Q: What does rVV10 give for AsHTi (F-43m)?
A: The wavenumber of the lowest-lying optical phonon at the Brillouin zone centre (negative if imaginary) is -449.2 cm-1.

Task: estimate the HSE06 result for SbTe2Ti2 (R-3m).
Answer: size of the largest magnetic moment inside any titanium atomic sphere 0.53 μB

Q: What does HSE06 give for CuSTeY (P21/c) (+0.75% shear, axes [010] and [100])?
A: The nearest-neighbor distance averaged over all atoms is 2.491 Å, the shortest center-to-vertex distance in the Cu coordination polyhedron is 2.296 Å and the longest Cu–neighbour distance in the first coordination sphere is 2.678 Å.

Q: What does r2SCAN+U give for CuMn3(PO4)4 (Pm)?
A: The computed E_gap is 0.00 eV.

Task: estimate the r2SCAN result for CoCuNiSe4 (Imma).
Answer: energy width of the spin-wave spectrum 318 meV

Q: What does PBEsol give for Ca2N2S (C2/c) ([010] axis strained by +1.6%, remaining dimensions unchanged) (remark: without LO-TO splitting)?
A: The maximum zone-center phonon frequency (no LO-TO splitting) is 1572 cm-1.

Q: What does HLE17 give for Sc2Zn5Pb (Amm2) (remark: doubtful: the average over energy may be far from the value at the Fermi level itself, and can even change the other way)?
A: The mean density of states in a window of roughly ±0.2 eV centred on E_F is 0.514 states/eV per atom.

Task: estimate the MVS result for an isolated sheet of SeTe3W2 (Cm) (3-layer) (remark: doubtful).
Answer: surface ionization energy 4.31 eV

Q: What does r2SCAN+SOC give for FePd2V (P4/mmm)?
A: The m_L(V) with spins along the c direction is -0.027 μB, the m_L(Pd) with spins along the c direction is 0.014 μB and the μ_orb of V (spins ∥ a) is -0.012 μB.

Q: What does r2SCAN give for Al2IrLaPt (P4/nmm) (remark: metallic, and in good metals electrons carry most of the heat)?
A: The K/G is 3.06, the speed of longitudinal sound waves is 4.34 km/s, the transverse sound velocity is 2.07 km/s, the mean acoustic wave velocity is 2.33 km/s, the Debye temp. is 259 K and the lower limit of lattice thermal conductivity is 0.66 W/(m K).

Task: estimate the r2SCAN result for Mg2Pd3Au3 (Pmmm).
Answer: reflectance (λ = 450 nm) 58 %, reflectance (λ = 550 nm) 61 %, reflectance (λ = 633 nm) 64 % and reflectance (λ = 650 nm) 65 %

Q: What does r2SCAN+rVV10 give for RbH2Cl (Pmmn)?
A: The enthalpy of formation is -1.11 eV/atom.

Q: What does r2SCAN give for CrBON (Pmc21) (at 600 K)?
A: The median speed of the phonons responsible for heat conduction along the hardest heat-flow direction is 4.1 km/s and the κ-weighted median phonon lifetime for transport along the least conductive direction is 2.6 ps.

Q: What does r2SCAN give for CrGa3Mg2 (Cmcm)?
A: The abs(C_Q) for Cr is 3.63 MHz and the max. NQR freq. (Cr) is 1.83 MHz.

Task: estimate the r2SCAN result for Cr3PbS5 (C2/m).
Answer: maximum ρλ over the transport axes 271 ×10⁻¹⁶ Ω m² and current spin polarization -15 %

Task: estimate the r2SCAN+rVV10 result for AgMnNaTe2 (P3m1).
Answer: bulk modulus K 32 GPa

Q: What does r2SCAN give for Zn2VIO7 (Pc)?
A: The computed direct band gap deformation potential ∂E_g,dir/∂ln V is 1.24 eV and the bulk modulus is 76.9 GPa.

Q: What does r2SCAN give for Au5Mg6 (Immm)?
A: The modulus of rigidity is 31.1 GPa, the elastic modulus is 82.4 GPa, the Poisson's ratio (μ) is 0.33, the ρ is 9.16 g/cc, the bulk modulus is 78.6 GPa and the universal anisotropy index A^U is 0.80.

Q: What does r2SCAN give for Al3RuY (Pm-3m)?
A: The unscreened Drude plasma energy is 3.76 eV, the lowest plasmon excitation energy is 16.77 eV, the solar absorptance α_s (opaque) is 50 %, the daylight transmittance of a 10 nm film is 25 % and the absorptive part ε_2 of the interband dielectric function averaged from 800 to 2500 nm is 15.

Task: estimate the r2SCAN+U+rVV10 result for Fr3Mn2Cl7 (I4/mmm).
Answer: E_above_hull 6 meV per atom, ρ 4.72 g/cc and DFT+SOC formation energy -1.993 eV/atom

Task: estimate the BLYP result for Al3Ru4Ti (P4/mmm) (remark: doubtful: it includes the strain energy of another functional's geometry).
Answer: enthalpy of formation -0.70 eV/atom

Q: What does r2SCAN+rVV10 with HSE06 band edges give for Li replacing Cd (Li_Cd) in Cd3S2Se (Fdd2) (16b site (0.01, 0.42, 0.51)) (remark: further charges may be stable)?
A: The free-to-bound emission linewidth at 300 K (electron capture in charge state 0) is 0.41 eV.

Q: What does r2SCAN give for GaIrZn2 (P63/mmc)?
A: The unscreened Drude plasma energy is 5.82 eV, the minimum Drude plasma frequency over polarization directions is 4.79 eV, the lowest plasmon excitation energy is 16.55 eV, the solar absorptance α_s (opaque) is 40 %, the daylight transmittance of a 10 nm film is 32 % and the width of the hyperbolic frequency range is 0.00 eV.

Q: What does BEEF-vdW give for Ge2Hf2Ru (P4/mbm)?
A: The mean density of states in a window of roughly ±0.2 eV centred on E_F is 0.333 states/eV per atom.